DFT results

## In2AgSbTe2 (I-4m2, No. 119)
DFT-HSE06 results
calculated energy band gap: 0.5 eV

## C13H6S12 (P-1, No. 2), P = 0.5 GPa
DFT (LDA) results
me*: 2.16 mₑ

## caesium aluminate (CsAlO2) (Fd-3m, No. 227), (111) slab
DFT-r2SCAN results
surface energy γ: 1.0 J/m²

## Ga2Zn3Ti9C4 (P-6m2, No. 187)
DFT-r2SCAN results
remark: the magnetic order is undecided
highest magnetic moment on any atom: 0.88 Bohr magnetons
saturation magnetization: 0.06 T
Fermi-level spin polarization magnitude: 1 %
ferromagnetic stabilization energy relative to the lowest competing magnetic order: 0.0 meV per magnetic atom

## ReIn6O12 (R-3, No. 148)
DFT-r2SCAN results
AFM–PM transition temperature TN: 4.2 K
mean-field transition temperature TMF: 5.6 K
ΘCW: -3.3 K
magnon bandwidth W: 3.5 meV
max. magnon speed: 1.6 km s⁻¹
minimum magnon velocity v_min: 1.2 km s⁻¹

## Sn2Pd3Ag2 (R3m, No. 160), lattice fixed to that of Mg2Pd3Sn2
OFR2 results
average DOS within approximately ±0.2 eV of the Fermi level: 0.312 states/eV per atom

## Ta2YSi2 (I4/mmm, No. 139)
DFT-r2SCAN results
density of states at the Fermi energy: 0.31 per eV per atom

## monoclinic gallium sesquioxide, indium–vacancy defect pair (In_{Ga}–v_{Ga})
DFT-HSE06 results
remark: In_Ga–v_Ga can rearrange into a lower defect; v_Ga can rearrange into a lower defect
binding energy of the complex (neutral pair from neutral constituents, positive if bound): 0.00 eV

## RhNiAs6 (C2/m, No. 12)
DFT-r2SCAN results
bulk modulus B0: 114 GPa

## PbNb5Se8 (C2/m)
DFT-r2SCAN results
calculated fundamental gap including spin–orbit effects: 0.00 eV

## In2PtY (Cmcm, No. 63)
DFT-r2SCAN results
CIELAB lightness L*: 78
CIE a*: 2
CIE b*: 2
C*: 2

## CuRhNiBa (R3m, No. 160)
DFT-r2SCAN results
unscreened Drude ħω_p: 3.00 eV
minimum unscreened plasma energy over polarizations: 1.61 eV
lowest plasmon energy: 6.52 eV
plasmonic figure of merit −ε′/ε″ at 633 nm: 0.06
solar absorptance αs (opaque): 46 %
daylight transmission at 10 nm thickness: 27 %